Calculated properties

Task: estimate the DFT (r2SCAN) result for Zr<sub>3</sub>Te<sub>2</sub>S<sub>2</sub>Se<sub>2</sub> (Cm, No. 8) (remark: doubtful: it includes the strain energy of another functional's geometry).
Answer: ΔH<sub>mix</sub> relative to Zr<sub>3</sub>S<sub>4</sub>Se<sub>2</sub> (Cm) and Zr<sub>3</sub>Te<sub>4</sub>Se<sub>2</sub> (Cm) 10.15 meV per atom